Computed values

When ZrCuSiAs (space group P4/nmm) (pair: As Si) is calculated with a learned potential, the cost of the cheapest exchange of two atoms by a learned potential is 0.32 eV and the height of the lowest other order in a small cell by a learned potential is 38 meV per atom.
When rutile TaO2 is calculated with optB86b-vdW, the magnetic moment is 0.00 μB per atom.
When ThTc2O6 (space group P-31m) is calculated with r²SCAN, the density is 7.31 g/cm³ and the cohesive energy is 6.39 eV/atom.
We ran r²SCAN on V2H2O (space group C2/m) and found that its largest atomic moment is 1.69 μB and its magnetisation is 0.00 T.
We ran HSE06 on ZrCl2 (space group C2/m) and found that its calculated band gap is 1.02 eV.
We ran r2SCANh on half-Heusler LiZnAs (space group F-43m) and found that its formation energy is -0.66 eV per atom.
We ran HSE06@PBE on BaMg2Sb2 (space group P-3m1) (+0.8% isotropic strain within the (0001) plane) and found that its calculated smallest direct gap is 2.035 eV.
When SrAlGeH (space group P3m1) (-1% isotropic strain within the (0001) plane) is calculated with PBEsol, the volume is 18.5 Å³ per atom.